Calculated properties

* Ca3Ag2Sn (P4/mmm): r2SCAN meta-GGA intensity reflection coefficient at 450 nm 45 %, intensity reflection coefficient at 550 nm 60 %, intensity reflection coefficient at 633 nm 68 %, intensity reflection coefficient at 650 nm 68 %
* GaAu8Mg2 (Immm, No. 71): r2SCAN meta-GGA intensity reflection coefficient at 450 nm 66 %, intensity reflection coefficient at 550 nm 71 %, intensity reflection coefficient at 633 nm 75 %, intensity reflection coefficient at 650 nm 76 %